formula & symmetry & theory & remark & result \\
\hline
KSrTiBr6 (potassium strontium titanium bromide) & Cc, no. 9 & r²SCAN+U+rVV10 & - & volume of the unit cell (36 atoms) 1106 Å³ \\
wurtz-stannite copper zinc silicon sulfide & - & DFT-PBEsol & - & cell volume V 281.2 Å³; number of formula units Z 2; volume per atom 17.58 Å³ \\
BaErFe4O7 & C2 & r²SCAN+U & - & volume of the unit cell 354.4 Å³; number of formula units Z 2 \\
InAl3AsSb3 & Cm, no. 8 & r²SCAN+D3(BJ) & - & volume of the unit cell 456.5 Å³; number of atoms in the cell 16; volume per atom 28.53 Å³ \\
Pt8AgPd3Ge4 (platinum silver palladium germanide) & Cm, no. 8 & DFT-r2SCAN & - & unit cell volume 493.5 Å³; number of atoms in the cell 32; volume per atom 15.42 Å³ \\
In3GaSbAs3 & R3m, no. 160 & r²SCAN+D3(BJ) & - & volume of the conventional unit cell (hexagonal axes) 676.2 Å³; number of atoms in the cell 24 \\
chromium(II) fluoride (CrF2) & P21/c, no. 14 & DFT (LDA) & - & volume of the conventional unit cell (Z = 2) 71.86 Å³ \\
InAl2Sb2As & P3m1, no. 156 & optB88-vdW & - & unit cell volume (Z = 1) 178.2 Å³ \\
VRhSb & F-43m & DFT-PBEsol & - & cell volume V (12 atoms) 216.2 Å³; volume per atom 18.02 Å³ \\
SnPb5SeTe3S2 & Pm & DFT-HSE06 & - & volume of the unit cell 387.5 Å³; number of formula units Z 1 \\
Y2P2TeSe & P-1, no. 2 & DFT-r2SCAN & - & volume of the conventional unit cell 280.2 Å³; number of formula units Z 2 \\
CsBeAs & P63/mmc & WC & - & volume of the conventional unit cell (6 atoms) 154.3 Å³; volume per atom 25.72 Å³ \\
Sr3Pt8Ge (strontium platinum germanide) & R3m, no. 160 & DFT-r2SCAN & - & cell volume V (hexagonal axes, 36 atoms) 710.3 Å³ \\
Sr4GeSi & R-3m, no. 166 & DFT-r2SCAN & - & unit cell volume (hexagonal axes, 18 atoms) 668.2 Å³ \\
Cu2FeSiSe4 & I-42m, no. 121 & DFT-r2SCAN & - & unit cell volume 336.8 Å³; number of atoms in the cell 16; volume per atom 21.05 Å³ \\
Zn4SSe3 & Pmm2, no. 25 & DFT-r2SCAN & - & unit cell volume 175.2 Å³; number of formula units Z 1 \\
Ti3CN2 & C2/m, no. 12 & PET-OMat-S (machine-learned potential) & - & unit cell volume (24 atoms) 235.1 Å³; volume per atom 9.796 Å³ \\
Li2CuBr4 (lithium copper bromide) & C2/m, no. 12 & DFT-r2SCAN & - & volume of the unit cell 324.1 Å³; number of atoms in the cell 14 \\
Sc2GaN3 (scandium gallium nitride) & P-3m1, no. 164 & MACE-MPA-0 (machine-learned potential) & - & cell volume (Z = 1) 65.15 Å³; volume per atom 10.86 Å³ \\
SmV2O6(IO3) & Pbcm & DFT-r2SCAN & - & unit-cell volume 718.1 Å³; number of formula units Z 4; volume per atom 13.81 Å³ \\
Ru-Sn compound RuSn & Cmmm, no. 65 & PET-OMat-S (machine-learned potential) & - & cell volume 239.7 Å³; number of formula units Z 6 \\
Rh-Mn compound RhMn & R-3m, no. 166 & DFT-HSE06 & not the ground state; doubtful & conventional cell volume (hexagonal axes) 143.0 Å³; number of atoms in the cell 12 \\
C16H12Cl4N2O2 & C2/c, no. 15 & r²SCAN+rVV10 & - & volume of the conventional unit cell (144 atoms) 1558 Å³; volume per atom 10.82 Å³ \\
Zr7W16SbO64 & R3, no. 146 & DFT-r2SCAN & - & cell volume V (hexagonal axes, Z = 6) 9314 Å³; volume per atom 17.64 Å³ \\
Ta-Mo-Fe compound Ta5Mo4Fe & P4/mmm, no. 123 & DFT-r2SCAN & - & unit cell volume (Z = 1) 162.4 Å³ \\
SrCaCl2 & R-3m & DFT (LDA) & - & cell volume (hexagonal axes) 401.2 Å³; number of formula units Z 3; volume per atom 33.43 Å³ \\
Co-Ga-Al compound CoGaAl & Cmcm, no. 63 & DFT-r2SCAN & - & volume of the unit cell (Z = 12) 494.3 Å³; volume per atom 13.73 Å³ \\
Na3Cd2TaO6 (sodium cadmium tantalum oxide) & C2/m, no. 12 & r²SCAN+rVV10 & - & cell volume (Z = 2) 296.2 Å³ \\
Cu3SbTe4 & I-42m, no. 121 & DFT-PBEsol & - & conventional cell volume (16 atoms) 434.0 Å³ \\
Ni-Ru-Al compound NiRu3Al4 & P4/mmm, no. 123 & DFT (LDA) & - & conventional cell volume 200.6 Å³; number of atoms in the cell 16 \\
Au2ZnSnS4 (gold zinc tin sulfide) & I-42m, no. 121 & DFT-r2SCAN & - & cell volume 361.5 Å³; number of formula units Z 2 \\
Be4Se3S & P-4m2, no. 115 & r²SCAN+rVV10 & - & conventional cell volume (8 atoms) 130.8 Å³ \\